Computed values

DFT-r2SCAN run on Ti4CO2N in P4/mmm, 2 + 2 superlattice finished: volume = 9.8 Å³ per atom
DFT-r2SCAN run on ZrMnAl in Imma, no. 74 finished: mean Bader basin volume (Zr) = 17.0 Å³, mean Bader basin volume (Mn) = 18.5 Å³, mean Bader basin volume (Al) = 16.6 Å³
r2SCAN with HSE06 band edges run on Sc4SeS5 in C2/m, no. 12, N replacing S (NS), site 4i at 0.34 0 0.67 finished: transition level above valence band (+1/-1) = 0.56 eV, transition level below conduction band (+1/-1) = 0.43 eV
HSE06 fit to orders run on manganochromite (MnCr2O4), transition: Curie finished: Curie-Weiss temperature by the fit to orders in HSE06 = -212 K [experimental value: Curie-Weiss temperature -270 K (spinel)]
DFT-HSE06 run on RbLiSbCl6 in P312 finished: calculated band gap = 0.89 eV
r2SCAN with HSE06 band edges run on Cu2InGaS4 in I-4, no. 82, Cu vacancy (VCu), site 2a at 0 0 0 finished: transition level above valence band (0/-1) = 0.08 eV, transition level below conduction band (0/-1) = 1.59 eV
r2SCAN+U run on BaNi2(AsO4)2 in R-3, no. 148, at 600 K finished: median speed (heat carriers along the worst direction) = 1.5 km/s, median lifetime (heat carriers along the worst direction) = 5.0 ps
DFT-r2SCAN run on Na2ZrSe3 in C2/m finished: bulk modulus = 39 GPa
DFT-PBEsol run on MgCdZn2Se4 in R3m, no. 160, on the lattice of MgCdZn2S4 (remark: without LO-TO splitting) finished: top optical phonon = 373 cm⁻¹
DFT-r2SCAN run on Hf2TiNbO in P4/mmm, no. 123 finished: unscreened plasma energy of free electrons = 4.41 eV, lowest plasmon = 9.36 eV, plasmonic quality −ε1/ε2 at 633 nm = 0.24, sunlight absorbed by an opaque piece = 40 %, daylight through a 10 nm film = 24 %, width of hyperbolic range = 0.00 eV
HSE06+SOC run on SrYAgSe2S in Cmcm, no. 63, p-type carriers finished: Seebeck coefficient at 600 K (doping 1e+18 per cm³) = 596 μV/K, Seebeck coefficient at 600 K (doping 1e+19 per cm³) = 400 μV/K, Seebeck coefficient at 600 K (doping 1e+20 per cm³) = 216 μV/K, Seebeck coefficient at 600 K (doping 1e+21 per cm³) = 88 μV/K
r2SCAN+rVV10 with HSE06 band edges run on Rh (111)–corundum-structured Ga2O3 (01−12) interface finished: electron barrier = 1.72 eV